| crystal | space group | functional | result |
|---|---|---|---|
| Tl2Hg3F8 | C2/m | DFT (r2SCAN) | density of states effective mass for electrons 0.72 m₀; effective DOS Nc (T = 300 K) 1.5e+19 cm⁻³; splitting between the lowest and second-lowest conduction bands 1.86 eV; mh* 4.1 m₀; mdh* 11 m₀; 300 K effective density of valence-band states NV 8.7e+20 cm⁻³ |
| W2RhC | P63/mmc | DFT (LDA) | formation energy from the elements -0.04 eV/atom |
| YCu4Al8 | I4/mmm | DFT (r2SCAN) | a-axis resistivity at 300 K 14 μΩ-cm; c-axis resistivity at 300 K 13 μΩ-cm |
| Na2FeRuSe6 | R-3 | DFT-PBEsol | formation energy from the elements -0.26 eV/atom |